Simulation summary

| crystal | symmetry | functional | remark | result |
|---|---|---|---|---|
| YSeF (yttrium selenide fluoride) | Cmcm | r2SCANh | - | total spin moment 0.00 μB per formula unit |
| ZnSc2S4 (zinc scandium sulfide) | Fd-3m | r2SCAN+D3 | - | magnetic moment 0.00 μB/formula unit |
| orthoferrite YbFO | - | hybrid DFT (HSE06) | in its own antiferromagnetic order | total spin moment per formula unit 0.00 μB |
| Mn3FeCoGe3 (manganese iron cobalt germanide) | P6322 | DFT-PBEsol | another spin order may be lower | net moment 10.54 μB/formula unit |
| Ho4Pd3AgAs4 (holmium palladium silver arsenide) | Pm | DFT (r2SCAN) | 4f moments left out | total magnetic moment 0.00 μB per formula unit |
| Zr6CoGe2 (zirconium cobalt germanide) | P-62m | DFT (r2SCAN) | - | total spin moment per formula unit 0.94 μB |
| RbNiSO4 | P21 | DFT (r2SCAN) | another spin order may be lower | magnetic moment 1.00 μB per formula unit |
| Nb3Co intermetallic | P4/mmm | AM05+SOC | another spin order may be lower | total spin moment per formula unit 0.95 μB |
| Pd3P2Se6S2 | P-3m1 | r2SCAN+rVV10 | - | magnetic moment per formula unit 0.00 μB |
| BS (boron monosulfide) | P2/m | DFT (r2SCAN) | - | magnetic moment 0.00 μB/formula unit |
| InSiTe3 | P-31m | HSE06+D3 | - | net moment per formula unit 0.00 μB |
| CoNi2Cu5 intermetallic | R3m | DFT-PBEsol | another spin order may be lower | net magnetic moment 2.35 μB per formula unit |